Calculations on Cd₅S₃Te₂ (I-4m2) with optB88-vdW yield a conventional cell volume of 591.1 Å³, a number of formula units Z of 2 and a volume per atom of 29.56 Å³.

Calculations on NaLiTa₂O₆ (Amm2) with SevenNet-0 (machine-learned potential) yield a unit cell volume of 252.7 Å³ and a number of atoms in the cell of 20.